{"compound": "CsCl-type TaW", "method": "GGA-PBEsol", "unit-cell volume (Z = 1) [Å³]": 33.06}
{"compound": "Sr2LaIn", "space_group": "Fm-3m", "method": "GGA-PBE", "unit-cell volume (16 atoms) [Å³]": 611.9}
{"compound": "SbRuO3", "space_group": "Pm-3m", "method": "r²SCAN", "cell volume (Z = 1) [Å³]": 60.78, "volume per atom [Å³]": 12.16}
{"compound": "CuIn3Sb2Te2", "space_group": "P-4m2", "method": "r²SCAN", "cell volume [Å³]": 262.2, "number of atoms in the cell": 8, "volume per atom [Å³]": 32.78}
{"compound": "Al4P2AsSb", "space_group": "P3m1", "method": "GGA-PBEsol", "cell volume (8 atoms) [Å³]": 184.1}
{"compound": "NaLaTi2O6", "space_group": "P4/mmm", "method": "MACE-MPA-0 (machine-learned potential)", "unit cell volume [Å³]": 119.6, "number of atoms in the cell": 10}
{"compound": "Sn2SbBr", "space_group": "P-6m2", "method": "r²SCAN", "unit cell volume (4 atoms) [Å³]": 128.3}
{"compound": "Cd2SeTe", "space_group": "F-43m", "method": "r²SCAN", "conventional cell volume [Å³]": 2049, "number of formula units Z": 16, "volume per atom [Å³]": 32.01}
{"compound": "BaS2", "space_group": "I4/mcm", "method": "rMS-RPBEl", "cell volume (Z = 4) [Å³]": 345.1, "volume per atom [Å³]": 28.76}
{"compound": "AgCdGaTe3", "space_group": "Cc", "method": "r²SCAN+rVV10", "unit cell volume [Å³]": 758.6, "number of formula units Z": 4}
{"compound": "Al3Si10P3", "space_group": "Pmm2", "method": "r²SCAN+rVV10", "unit-cell volume (Z = 1) [Å³]": 324.5}
{"compound": "Zr3Sb", "space_group": "I-4", "method": "r²SCAN", "cell volume [Å³]": 742.4, "number of formula units Z": 8}
{"compound": "Lu3CuGeS7", "space_group": "P63", "method": "HSE", "unit cell volume (24 atoms) [Å³]": 475.2, "volume per atom [Å³]": 19.80}
{"compound": "Ca3Ti2O7", "space_group": "I4/mmm", "method": "GGA-PBEsol", "volume of the unit cell [Å³]": 285.3, "number of atoms in the cell": 24}
{"compound": "Cu7Ge", "space_group": "Fm-3m", "method": "GFN1-xTB (tight binding)", "unit cell volume (32 atoms) [Å³]": 456.4, "volume per atom [Å³]": 14.26}
{"compound": "MnIr2Al4", "space_group": "R-3m", "method": "GGA-PBEsol", "conventional cell volume (hexagonal axes, 21 atoms) [Å³]": 308.2}